DFT results

HSE06, on the structure from r2SCAN+rVV10 predicts that rubidium silicofluoride (Rb2SiF6) (#225) has an ε∞ (HSE06) of 1.89.
HSE06, on the structure from r2SCAN predicts that Na13Mg4(CO3)8Cl5 (F23) has an ε∞ (HSE06) of 2.35.
HSE06, on the structure from r2SCAN+rVV10 predicts that Cu2ZnSiSe4 (Pc) has an ε∞ (HSE06) of 7.06.
HSE06, on the structure from r2SCAN predicts that K2HfAs2O6 (R-3m) has an ε∞ (HSE06) of 3.27.
HSE06, on the structure from r2SCAN+rVV10 gives SrThN2 (R-3m) an ε∞ (HSE06) of 6.41.
HSE06, on the structure from r2SCAN gives half-Heusler titanium cobalt antimonide (#216) an ε∞ (HSE06) of 17.02.
HSE06, on the structure from r2SCAN predicts that Cs2BiReO6 (#146) has an ε∞ (HSE06) of 3.21.
HSE06, on the structure from r2SCAN predicts that LiC2O2 (#12) has an ε∞ (HSE06) of 2.73.